SiSn<sub>2</sub>Ta<sub>5</sub> in #140 was studied in DFT (r2SCAN), where its Sn-site V<sub>zz</sub> equals 13.7 ×10²¹ V/m², its Sn quadrupolar asymmetry parameter η<sub>Q</sub> equals 0.34, its Si-site V<sub>zz</sub> equals 3.59 ×10²¹ V/m² and its Si quadrupolar asymmetry parameter η<sub>Q</sub> equals 0.00.

Within DFT (r2SCAN), LiGaGeO4 in R-3 (at 300 K) is found to have a median phonon mean free path for heat conduction of 81 nm, a median speed of heat-carrying phonons of 2.8 km s⁻¹ and a κ-weighted median phonon relaxation time of 25 ps.

Al<sub>3</sub>Ca<sub>2</sub>Rh<sub>2</sub> in #12 was studied in DFT (r2SCAN), where its C44 equals 79.0 GPa, its C55 equals 41.1 GPa, its C66 equals 35.4 GPa, its C15 equals -4.6 GPa, its C25 equals 11.9 GPa and its C35 equals 25.3 GPa.

a 4H-SiC channel with an amorphous Hf<sub>0.9</sub>Be<sub>0.1</sub>O<sub>1.9</sub> dielectric was studied in r2SCAN with hybrid band edges (remark: a learned potential made the glass), where its valence band offset of 4H-SiC with respect to Hf<sub>0.9</sub>Be<sub>0.1</sub>O<sub>1.9</sub> equals 2.161 eV.

Te<sub>Se</sub> in HgPd<sub>5</sub>Se in #123 (1/4 substitution) was studied in DFT (r2SCAN), where its a equals 4.055 Å, its lattice constant c equals 7.166 Å, its ⟨d⟩ from the doped site to its 8 NNs equals 2.606 Å and its change in average atomic volume equals 1.586 %.

Within r2SCAN+rVV10, rock-salt barium polonide(100) surface is found to have a surface semi-local DFT electron affinity (EA) of 2.77 eV and a surface ionisation potential from a semi-local functional of 4.41 eV.

AgAuZn<sub>2</sub>Zr<sub>2</sub> in #187 (P = 5 GPa) was studied in DFT (LDA), where its theoretical electronic band gap equals 0.00 eV.

Within DFT (r2SCAN), CuNi<sub>4</sub>Sb<sub>3</sub>Y<sub>2</sub> in #115 is found to have an interband imaginary permittivity ε″ at 0.5 eV of 74, an interband imaginary permittivity ε″ at 0.75 eV of 41, an interband imaginary permittivity ε″ at 1 eV of 26, an interband imaginary permittivity ε″ at 1.25 eV of 22, an interband imaginary permittivity ε″ at 1.5 eV of 17 and an interband imaginary permittivity ε″ at 2 eV of 11.

Within DFT (r2SCAN), B<sub>4</sub>CrV<sub>3</sub> in #25 is found to have a bare intraband plasma frequency ħω_p of 4.20 eV, an unscreened plasma energy (minimum over polarisation directions) of 3.52 eV, a position of the lowest plasmon resonance of 12.14 eV, a localized surface plasmon resonance quality factor −ε<sub>1</sub>/ε<sub>2</sub> at 633 nm of 0.10, a total solar absorptance of an opaque surface of 42 % and a daylight transmission at 10 nm thickness of 25 %.

GaAl2N3 in Cc (at 300 K) was studied in DFT (r2SCAN), where its percentage ratio of third-order to harmonic forces under classical thermal sampling equals 13 and its percentage of the inverse lifetime of heat-carrying phonons due to four-phonon collisions equals 1.

Within DFT (r2SCAN), Eu<sub>2</sub>LiO<sub>6</sub>Ru in #14 is found to have a density-of-states mass of conduction electrons of 24 m_e, a conduction band effective density of states N<sub>c</sub> at room temperature of 2.9e+21 per cm³, a CB1–CB2 separation within the CBM spin channel of 0.00 eV, an effective hole mass of 4.0 m_e, a valence band DOS mass of 6.7 m_e and an effective DOS N<sub>v</sub> (T = 300 K) of 4.3e+20 per cm³.

Within r2SCAN+rVV10, In2BiAsS6 in Cm, #8 is found to have a magnetic moment of 0.00 μ_B/atom.

BaNi<sub>4</sub>Sb<sub>2</sub> in #166 was studied in DFT (r2SCAN), where its real part of the dielectric function at 633 nm equals -3.7 and its dielectric loss factor ε″ at 633 nm wavelength equals 11.

Within DFT (r2SCAN), Ca<sub>2</sub>In<sub>3</sub>Ir in #194 is found to have a DOS at E<sub>F</sub> with SOC of 0.43 per eV per atom.

A (101) film of AgCu<sub>5</sub>Pt<sub>4</sub> (~8 Å thick ({501} of the parent tetragonal lattice), outermost Cu replaced by Ru) was studied in DFT (PBEsol), where its density of states within about 0.2 eV of the Fermi energy equals 0.939 states/eV per atom, its near-E<sub>F</sub> spin polarization equals -4.33 % and its largest local spin magnetic moment μ<sub>spin</sub> equals 0.394 μ_B.

Dy2FeCo3 in R-3m was studied in DFT (r2SCAN) (remark: 4f moments left out), where its maximum on-site magnetic moment equals 2.63 μ_B, its magnetisation μ<sub>0M</sub> equals 0.63 T, its modulus of the electron spin polarization P(E<sub>F</sub>) equals 55 % and its E(lowest non-FM order) − E(FM) equals 58 meV per magnetic atom.